Computed values

compound, symmetry, functional, remark, result
Cd3VRhO6, P-1, r2SCAN meta-GGA, another spin order may be lower, net moment 1.99 μB/formula unit
sodium barium orthovanadate, P3m1, r2SCAN meta-GGA, -, net moment 0.00 μB/formula unit
CaYPd, Pnma, GGA-PBE, -, magnetic moment per formula unit 0.00 μB
MnSb4, P-1, RPBE, another spin order may be lower, M_tot 3.09 μB per formula unit